Calculated properties

At the r2SCAN+rVV10 level, a Ne interstitial defect (Neᵢ) in rhombohedral ordered Hg₀.₅Cd₀.₅Te (space group R3m) shows a binding energy of a single interstitial Ne atom of -0.40 eV, a partial atomic volume of a single added Ne atom of 8.6 Å3 and a change in total magnetic moment of the cell on adding one Ne atom of 0.00 μ_B.